We ran r²SCAN on LiN₃ in C2/m and found that its modulus of elasticity in shear (isotropic) is 17.1 GPa, its isotropic Young's modulus is 44.9 GPa, its orientation-averaged Poisson's ratio is 0.311, its elastic stiffness constant C11 is 73.2 GPa, its elastic stiffness constant C12 is 21.1 GPa and its elastic stiffness constant C13 is 15.4 GPa.